Computed values

SOGGA11 predicts that ScZr4Ni5Sn5 [R3m] has a density of states N(E) averaged over approximately EF ± 0.4 eV of 0.548 states/eV per atom.